Simulation summary

AM05 run on tetragonal SrMg6Al2 (P4/mmm, no. 123) finished: volume = 24 Å³ per atom
r2SCAN+rVV10 shifted to the HSE06 gap run on triclinic CsPuSiS4 (P-1, no. 2) finished: direct absorption onset at α = 1 μm⁻¹ = 2.93 eV, computed absorption threshold measured from the band-gap energy = 0.01 eV, direct absorption onset at α = 10 μm⁻¹ = 4.58 eV, direct absorption coefficient at 589 nm = 0.00 per μm, photovoltaic efficiency limit of a 0.5 μm film from direct optical transitions = 5.1 %
r2SCAN meta-GGA run on rhombohedral PtCuAu2 (R3m, no. 160) finished: N(EF) including spin-orbit coupling = 0.37 per eV per atom
PET-OMat-S (machine-learned potential) run on orthorhombic VRh(100) surface (Cmmm, no. 65), 8.6 Å thin film finished: E_surf = 2.6 J/m²
HISS run on tetragonal ordered AlP0.5As0.5(110) surface (I-42d, no. 122), 3.9 Å thin film (remark: doubtful: it includes the strain energy of another functional's geometry) finished: E_surf = 0.8 J/m²
r2SCAN meta-GGA run on tetragonal TiPt5Al (P4/mmm, no. 123) finished: Vzz(Ti) = -1.12 ×10²¹ V/m², EFG asymmetry parameter η at the Ti site = 0.00, magnitude of e²qQ/h at the Ti site = 6.67 MHz, position of the highest-frequency peak in the titanium NQR spectrum = 1.43 MHz, Vzz(Al) = 0.00 ×10²¹ V/m²
vdW-DF3-opt1 run on trigonal TiSn2O6 (P-31m, no. 162) finished: lowest zone-center optical phonon frequency (negative if imaginary) = 74.54 cm⁻¹
r2SCAN meta-GGA run on hexagonal Yb5Si3O12S (P63/m, no. 176) finished: site-resolved magnetic moment (S) = 0.07 Bohr magnetons